Calculations on holes in Rh3InPbS2 (R-3m) with HSE06 + SOC yield a thermopower at 300 K for a doping level of 1e+18 cm⁻³ of -18 μV K⁻¹, a thermopower at 300 K for a doping level of 1e+19 cm⁻³ of -17 μV K⁻¹, a thermopower at 300 K for a doping level of 1e+20 cm⁻³ of -16 μV K⁻¹ and a thermopower at 300 K for a doping level of 1e+21 cm⁻³ of 16 μV K⁻¹. With HSE06 + SOC, we obtain for negative charge carriers (e⁻) in NaBC₆H₃F₅ (No. 4) a thermopower at 300 K for a doping level of 1e+18 cm⁻³ of -444 μV K⁻¹, a thermopower at 300 K for a doping level of 1e+19 cm⁻³ of -251 μV K⁻¹ and a thermopower at 300 K for a doping level of 1e+20 cm⁻³ of -90 μV K⁻¹. Calculations on holes in Ag2SnTeS2 (Imm2) with r²SCAN + SOC (remark: The undoped crystal's own electrons and holes change the coefficient by 10 μV/K or more up to 10¹⁹ per cm³ at 600 K and up to 10¹⁹ at 900 K, and the second set's often at heavier doping and lower temperature too. Those values, of which some even have their sign reversed, hang on the gap, and on giving electrons and holes the same relaxation time. r2SCAN usually makes a gap too narrow. HSE06 gives these bands a gap of 0.94 eV) yield a thermopower at 300 K for a doping level of 1e+18 cm⁻³ of 497 μV K⁻¹, a thermopower at 300 K for a doping level of 1e+19 cm⁻³ of 302 μV K⁻¹, a thermopower at 300 K for a doping level of 1e+20 cm⁻³ of 134 μV K⁻¹ and a thermopower at 300 K for a doping level of 1e+21 cm⁻³ of 35 μV K⁻¹. With HSE06 + SOC, we obtain for negative charge carriers (e⁻) in NH₄NaPO₃F·H₂O (No. 7) a thermopower at 300 K for a doping level of 1e+18 cm⁻³ of -409 μV K⁻¹, a thermopower at 300 K for a doping level of 1e+19 cm⁻³ of -218 μV K⁻¹ and a thermopower at 300 K for a doping level of 1e+20 cm⁻³ of -71 μV K⁻¹. Calculations on electrons in MgMoO4 (Cmcm) with HSE06 + SOC (remark: The electrons are so heavy that they may hop rather than move in bands, which the calculation assumes) yield a thermopower at 300 K for a doping level of 1e+18 cm⁻³ of -821 μV K⁻¹, a thermopower at 300 K for a doping level of 1e+19 cm⁻³ of -623 μV K⁻¹, a thermopower at 300 K for a doping level of 1e+20 cm⁻³ of -425 μV K⁻¹ and a thermopower at 300 K for a doping level of 1e+21 cm⁻³ of -232 μV K⁻¹. Calculations on negative charge carriers (e⁻) in Ag3 As2 In1 O8 (No. 12) with r²SCAN + SOC (remark: The undoped crystal's own electrons and holes change the coefficient by 10 μV/K or more up to 10¹⁸ per cm³ at 900 K, and the second set's often at heavier doping and lower temperature too. Those values hang on the gap, and on giving electrons and holes the same relaxation time. r2SCAN usually makes a gap too narrow. HSE06 gives these bands a gap of 2.00 eV) yield a thermopower at 300 K for a doping level of 1e+18 cm⁻³ of -343 μV K⁻¹, a thermopower at 300 K for a doping level of 1e+19 cm⁻³ of -160 μV K⁻¹ and a thermopower at 300 K for a doping level of 1e+20 cm⁻³ of -44 μV K⁻¹. With r²SCAN + SOC, we obtain for hole carriers in As1 Ca1 F1 O4 Zn1 (No. 15) a thermopower at 300 K for a doping level of 1e+18 cm⁻³ of 738 μV K⁻¹, a thermopower at 300 K for a doping level of 1e+19 cm⁻³ of 540 μV K⁻¹, a thermopower at 300 K for a doping level of 1e+20 cm⁻³ of 344 μV K⁻¹ and a thermopower at 300 K for a doping level of 1e+21 cm⁻³ of 157 μV K⁻¹. With HSE06, we obtain for hole carriers in intermetallic NdAgPb (No. 186) a thermopower at 300 K for a doping level of 1e+18 cm⁻³ of -17 μV K⁻¹, a thermopower at 300 K for a doping level of 1e+19 cm⁻³ of -16 μV K⁻¹, a thermopower at 300 K for a doping level of 1e+20 cm⁻³ of -15 μV K⁻¹ and a thermopower at 300 K for a doping level of 1e+21 cm⁻³ of 7 μV K⁻¹. Calculations on hole carriers in Cs3 F7 Si1 (No. 127) with r²SCAN + SOC yield a thermopower at 300 K for a doping level of 1e+18 cm⁻³ of 798 μV K⁻¹, a thermopower at 300 K for a doping level of 1e+19 cm⁻³ of 600 μV K⁻¹, a thermopower at 300 K for a doping level of 1e+20 cm⁻³ of 401 μV K⁻¹ and a thermopower at 300 K for a doping level of 1e+21 cm⁻³ of 199 μV K⁻¹. Calculations on negative charge carriers (e⁻) in strontium samarium aluminum oxide (SrSm₂Al₂O₇) (No. 139) with HSE06 yield a thermopower at 300 K for a doping level of 1e+18 cm⁻³ of -423 μV K⁻¹, a thermopower at 300 K for a doping level of 1e+19 cm⁻³ of -231 μV K⁻¹, a thermopower at 300 K for a doping level of 1e+20 cm⁻³ of -79 μV K⁻¹ and a thermopower at 300 K for a doping level of 1e+21 cm⁻³ of -18 μV K⁻¹. With HSE06 + SOC, we obtain for holes in Y3AuO6 (P-1) a thermopower at 300 K for a doping level of 1e+18 cm⁻³ of 642 μV K⁻¹, a thermopower at 300 K for a doping level of 1e+19 cm⁻³ of 446 μV K⁻¹, a thermopower at 300 K for a doping level of 1e+20 cm⁻³ of 261 μV K⁻¹ and a thermopower at 300 K for a doping level of 1e+21 cm⁻³ of 119 μV K⁻¹. Calculations on hole carriers in lithium calcium hafnium fluoride (Li₂CaHfF₈) (No. 82) with HSE06 + SOC (remark: The holes are so heavy that they may hop rather than move in bands, which the calculation assumes) yield a thermopower at 300 K for a doping level of 1e+18 cm⁻³ of 836 μV K⁻¹, a thermopower at 300 K for a doping level of 1e+19 cm⁻³ of 638 μV K⁻¹, a thermopower at 300 K for a doping level of 1e+20 cm⁻³ of 440 μV K⁻¹ and a thermopower at 300 K for a doping level of 1e+21 cm⁻³ of 242 μV K⁻¹. Calculations on negative charge carriers (e⁻) in Ag1 F6 Sb1 (No. 206) with r²SCAN + SOC yield a thermopower at 300 K for a doping level of 1e+18 cm⁻³ of -418 μV K⁻¹, a thermopower at 300 K for a doping level of 1e+19 cm⁻³ of -227 μV K⁻¹ and a thermopower at 300 K for a doping level of 1e+20 cm⁻³ of -76 μV K⁻¹. With r²SCAN + SOC, we obtain for holes in FeAs4 (C2/m) (remark: The undoped crystal's own electrons and holes change the coefficient by 10 μV/K or more up to 10¹⁸ per cm³ at 300 K, up to 10¹⁹ at 600 K and up to 10²⁰ at 900 K, and the second set's often at heavier doping and lower temperature too. Those values hang on the gap, and on giving electrons and holes the same relaxation time. r2SCAN usually makes a gap too narrow. HSE06 gives these bands a gap of 0.66 eV) a thermopower at 300 K for a doping level of 1e+18 cm⁻³ of 419 μV K⁻¹, a thermopower at 300 K for a doping level of 1e+19 cm⁻³ of 243 μV K⁻¹, a thermopower at 300 K for a doping level of 1e+20 cm⁻³ of 77 μV K⁻¹ and a thermopower at 300 K for a doping level of 1e+21 cm⁻³ of 36 μV K⁻¹. Calculations on electrons in YRh3C (Pm-3m) with r²SCAN + SOC (remark: The undoped crystal's own electrons and holes change the coefficient by 10 μV/K or more up to 10²¹ per cm³ at 300 K, up to 10²¹ at 600 K and up to 10²¹ at 900 K, and the second set's often at heavier doping and lower temperature too. Those values hang on the overlap, and on giving electrons and holes the same relaxation time. r2SCAN can close a real gap. HSE06 gives these bands no gap) yield a thermopower at 300 K for a doping level of 1e+18 cm⁻³ of -10 μV K⁻¹, a thermopower at 300 K for a doping level of 1e+19 cm⁻³ of -10 μV K⁻¹, a thermopower at 300 K for a doping level of 1e+20 cm⁻³ of -11 μV K⁻¹ and a thermopower at 300 K for a doping level of 1e+21 cm⁻³ of -12 μV K⁻¹. Calculations on negative charge carriers (e⁻) in ordered CdTe₀.₅S₀.₅ (No. 115) with r²SCAN + SOC yield a thermopower at 300 K for a doping level of 1e+18 cm⁻³ of -222 μV K⁻¹, a thermopower at 300 K for a doping level of 1e+19 cm⁻³ of -78 μV K⁻¹ and a thermopower at 300 K for a doping level of 1e+20 cm⁻³ of -24 μV K⁻¹. With r²SCAN + SOC, we obtain for negative charge carriers (e⁻) in barium molybdenum oxide (Ba₃MoO₆) (No. 12) a thermopower at 300 K for a doping level of 1e+18 cm⁻³ of -507 μV K⁻¹, a thermopower at 300 K for a doping level of 1e+19 cm⁻³ of -312 μV K⁻¹, a thermopower at 300 K for a doping level of 1e+20 cm⁻³ of -152 μV K⁻¹ and a thermopower at 300 K for a doping level of 1e+21 cm⁻³ of -65 μV K⁻¹. With HSE06 + SOC, we obtain for negative charge carriers (e⁻) in lanthanum tantalum oxide (LaTa₇O₁₉) (No. 188) a thermopower at 300 K for a doping level of 1e+18 cm⁻³ of -598 μV K⁻¹, a thermopower at 300 K for a doping level of 1e+19 cm⁻³ of -401 μV K⁻¹, a thermopower at 300 K for a doping level of 1e+20 cm⁻³ of -212 μV K⁻¹ and a thermopower at 300 K for a doping level of 1e+21 cm⁻³ of -49 μV K⁻¹. With r²SCAN + SOC, we obtain for negative charge carriers (e⁻) in iridium antimonide (IrSb₂) (No. 14) (remark: The undoped crystal's own electrons and holes change the coefficient by 10 μV/K or more up to 10¹⁸ per cm³ at 600 K and up to 10²⁰ at 900 K, and the second set's often at heavier doping and lower temperature too. Those values, of which some even have their sign reversed, hang on the gap, and on giving electrons and holes the same relaxation time. HSE06 gives these bands a gap of 0.81 eV) a thermopower at 300 K for a doping level of 1e+18 cm⁻³ of -617 μV K⁻¹, a thermopower at 300 K for a doping level of 1e+19 cm⁻³ of -421 μV K⁻¹, a thermopower at 300 K for a doping level of 1e+20 cm⁻³ of -234 μV K⁻¹ and a thermopower at 300 K for a doping level of 1e+21 cm⁻³ of -81 μV K⁻¹. With r²SCAN + SOC, we obtain for negative charge carriers (e⁻) in yttrium aluminum sulfide (YAlS₃) (No. 62) a thermopower at 300 K for a doping level of 1e+18 cm⁻³ of -602 μV K⁻¹, a thermopower at 300 K for a doping level of 1e+19 cm⁻³ of -405 μV K⁻¹, a thermopower at 300 K for a doping level of 1e+20 cm⁻³ of -217 μV K⁻¹ and a thermopower at 300 K for a doping level of 1e+21 cm⁻³ of -83 μV K⁻¹. With HSE06 + SOC, we obtain for hole carriers in strontium platinum silicide (SrPtSi) (No. 198) a thermopower at 300 K for a doping level of 1e+18 cm⁻³ of 6 μV K⁻¹, a thermopower at 300 K for a doping level of 1e+19 cm⁻³ of 6 μV K⁻¹, a thermopower at 300 K for a doping level of 1e+20 cm⁻³ of 6 μV K⁻¹ and a thermopower at 300 K for a doping level of 1e+21 cm⁻³ of 7 μV K⁻¹. Calculations on negative charge carriers (e⁻) in F6 Ge1 K2 (No. 164) with r²SCAN + SOC yield a thermopower at 300 K for a doping level of 1e+18 cm⁻³ of -439 μV K⁻¹, a thermopower at 300 K for a doping level of 1e+19 cm⁻³ of -246 μV K⁻¹, a thermopower at 300 K for a doping level of 1e+20 cm⁻³ of -88 μV K⁻¹ and a thermopower at 300 K for a doping level of 1e+21 cm⁻³ of -21 μV K⁻¹. With r²SCAN + SOC, we obtain for hole carriers in ordered Ba₁.₅Sr₀.₅Sn (No. 72) (remark: The undoped crystal's own electrons and holes change the coefficient by 10 μV/K or more up to 10¹⁸ per cm³ at 300 K, up to 10¹⁹ at 600 K and up to 10²⁰ at 900 K, and the second set's often at heavier doping and lower temperature too. Those values hang on the gap, and on giving electrons and holes the same relaxation time. r2SCAN usually makes a gap too narrow) a thermopower at 300 K for a doping level of 1e+18 cm⁻³ of 277 μV K⁻¹, a thermopower at 300 K for a doping level of 1e+19 cm⁻³ of 165 μV K⁻¹, a thermopower at 300 K for a doping level of 1e+20 cm⁻³ of 78 μV K⁻¹ and a thermopower at 300 K for a doping level of 1e+21 cm⁻³ of 27 μV K⁻¹. With HSE06 + SOC, we obtain for hole carriers in ordered AlSb₀.₂₅As₀.₇₅ (No. 215) a thermopower at 300 K for a doping level of 1e+18 cm⁻³ of 465 μV K⁻¹, a thermopower at 300 K for a doping level of 1e+19 cm⁻³ of 272 μV K⁻¹, a thermopower at 300 K for a doping level of 1e+20 cm⁻³ of 112 μV K⁻¹ and a thermopower at 300 K for a doping level of 1e+21 cm⁻³ of 41 μV K⁻¹. Calculations on hole carriers in lanthanum platinum gallium oxide (La₃PtGa₅O₁₄) (No. 150) with HSE06 + SOC (remark: The holes are so heavy that they may hop rather than move in bands, which the calculation assumes) yield a thermopower at 300 K for a doping level of 1e+18 cm⁻³ of 734 μV K⁻¹, a thermopower at 300 K for a doping level of 1e+19 cm⁻³ of 536 μV K⁻¹, a thermopower at 300 K for a doping level of 1e+20 cm⁻³ of 338 μV K⁻¹ and a thermopower at 300 K for a doping level of 1e+21 cm⁻³ of 135 μV K⁻¹. Calculations on hole carriers in Al2 C3 N6 (No. 167) with HSE06 + SOC yield a thermopower at 300 K for a doping level of 1e+18 cm⁻³ of 695 μV K⁻¹, a thermopower at 300 K for a doping level of 1e+19 cm⁻³ of 497 μV K⁻¹, a thermopower at 300 K for a doping level of 1e+20 cm⁻³ of 303 μV K⁻¹ and a thermopower at 300 K for a doping level of 1e+21 cm⁻³ of 130 μV K⁻¹. Calculations on negative charge carriers (e⁻) in intermetallic Li₇Sn₂ (No. 65) with r²SCAN + SOC (remark: The undoped crystal's own electrons and holes change the coefficient by 10 μV/K or more up to 10²¹ per cm³ at 300 K, up to 10²¹ at 600 K and up to 10²¹ at 900 K, and the second set's often at heavier doping and lower temperature too. Those values hang on the overlap, and on giving electrons and holes the same relaxation time. r2SCAN can close a real gap. HSE06 gives these bands no gap) yield a thermopower at 300 K for a doping level of 1e+18 cm⁻³ of -7 μV K⁻¹, a thermopower at 300 K for a doping level of 1e+19 cm⁻³ of -7 μV K⁻¹, a thermopower at 300 K for a doping level of 1e+20 cm⁻³ of -7 μV K⁻¹ and a thermopower at 300 K for a doping level of 1e+21 cm⁻³ of -5 μV K⁻¹. Calculations on hole carriers in silver bismuth fluoride (AgBiF₄) (No. 123) with r²SCAN + SOC (remark: The holes are so heavy that they may hop rather than move in bands, which the calculation assumes) yield a thermopower at 300 K for a doping level of 1e+18 cm⁻³ of 806 μV K⁻¹, a thermopower at 300 K for a doping level of 1e+19 cm⁻³ of 608 μV K⁻¹, a thermopower at 300 K for a doping level of 1e+20 cm⁻³ of 411 μV K⁻¹ and a thermopower at 300 K for a doping level of 1e+21 cm⁻³ of 225 μV K⁻¹. With r²SCAN + SOC, we obtain for holes in Na2CrO4 (Cmcm) a thermopower at 300 K for a doping level of 1e+18 cm⁻³ of 670 μV K⁻¹, a thermopower at 300 K for a doping level of 1e+19 cm⁻³ of 472 μV K⁻¹, a thermopower at 300 K for a doping level of 1e+20 cm⁻³ of 279 μV K⁻¹ and a thermopower at 300 K for a doping level of 1e+21 cm⁻³ of 127 μV K⁻¹. With HSE06 + SOC, we obtain for holes in Au2O(SeO3)2 (Pba2) (remark: The holes are so heavy that they may hop rather than move in bands, which the calculation assumes) a thermopower at 300 K for a doping level of 1e+18 cm⁻³ of 785 μV K⁻¹, a thermopower at 300 K for a doping level of 1e+19 cm⁻³ of 587 μV K⁻¹, a thermopower at 300 K for a doping level of 1e+20 cm⁻³ of 388 μV K⁻¹ and a thermopower at 300 K for a doping level of 1e+21 cm⁻³ of 191 μV K⁻¹. With r²SCAN + SOC, we obtain for hole carriers in cadmium zinc selenide (CdZn₂Se₃) (No. 9) a thermopower at 300 K for a doping level of 1e+18 cm⁻³ of 504 μV K⁻¹, a thermopower at 300 K for a doping level of 1e+19 cm⁻³ of 308 μV K⁻¹, a thermopower at 300 K for a doping level of 1e+20 cm⁻³ of 136 μV K⁻¹ and a thermopower at 300 K for a doping level of 1e+21 cm⁻³ of 48 μV K⁻¹. Calculations on electrons in CsK2PdF5 (P4/mbm) with r²SCAN + SOC (remark: The electrons are so heavy that they may hop rather than move in bands, which the calculation assumes) yield a thermopower at 300 K for a doping level of 1e+18 cm⁻³ of -808 μV K⁻¹, a thermopower at 300 K for a doping level of 1e+19 cm⁻³ of -609 μV K⁻¹, a thermopower at 300 K for a doping level of 1e+20 cm⁻³ of -410 μV K⁻¹ and a thermopower at 300 K for a doping level of 1e+21 cm⁻³ of -206 μV K⁻¹.